compound; symmetry; functional; result
Pd8Al21(s); -; r2SCAN meta-GGA; "volume change on forming from the elements -0.81 %; heat of formation -1568.3 kJ/mol; energy above competing phases -5.5 kJ/mol; Young's modulus 153.500 GPa; bulk modulus 125.1 GPa; shear modulus 59.2 GPa"
Al4Pt2Mo; No. 166; PBEsol+DMFT; electronic heat capacity coefficient γ 13.454 mJ/(mol K²)
AlNd3C; No. 221; r2SCAN meta-GGA; "energy above hull 9 meV/atom; states at Fermi level 0.35 per eV per atom; unenhanced Sommerfeld coefficient 4.10 mJ/(mol K²); density 5.90 g/cm³"
HfLiKF6; No. 163; r2SCAN meta-GGA; "isochoric heat capacity (50 K) 54.0 J/(mol K); isochoric heat capacity (100 K) 107.1 J/(mol K); isochoric heat capacity (200 K) 165.6 J/(mol K); isochoric heat capacity (298 K) 191.7 J/(mol K); isochoric heat capacity (600 K) 215.1 J/(mol K); isochoric heat capacity (1000 K) 221.4 J/(mol K)"
ZnNb4C2S; No. 187; r2SCAN meta-GGA; "energy above hull 52 meV/atom; cohesive energy 6.36 eV/atom; states at Fermi level 0.49 per eV per atom; unenhanced Sommerfeld coefficient 9.28 mJ/(mol K²); density 7.25 g/cm³"
Sn3Zn6Y2; No. 189; r2SCAN meta-GGA; "energy above hull 107 meV/atom; cohesive energy 2.74 eV/atom; states at Fermi level 0.20 per eV per atom; unenhanced Sommerfeld coefficient 5.3 mJ/(mol K²); density 6.83 g/cm³; formation energy with spin-orbit coupling -0.299 eV/atom"
Sc2PSe; P4/mmm; r2SCAN meta-GGA; entropy at 298.15 K 111.00 J/(mol K)
Zn3Ga2RuSc3; No. 189; PBEsol+DMFT; electronic heat capacity coefficient γ 20.475 mJ/(mol K²)